C8H4ClN2OTl (P21/c), (001) surface, ending in half a plane of H over Cl / r2SCAN+rVV10 / scalar surface stress ½ Tr f (positive if tensile) 0.0 N/m
InGaSb₂(100) [zincblende (110)] covered by Ba₂ZrO₄(110), lattice match 2 / r2SCAN+rVV10 / separation work 0.795 J/m² / minimum interfacial distance 1.88 Å / potential step due to the interface dipole -0.863 eV